First-principles data

Q: What does DFT-r2SCAN give for crystalline PdTi on amorphous HfO2 with 2 O/nm² between them (remark: a learned potential made the glass)?
A: The vacuum work function of the separated metal slab is 4.185 eV and the unrelaxed work of adhesion is 3.432 J/m^2.